Simulation summary

We ran PET-OMat-S (machine-learned potential) on AgLi3Lu4S8 (P-3m1) (remark: without LO-TO splitting) and found that its top zone-centre optical mode is 327 cm⁻¹.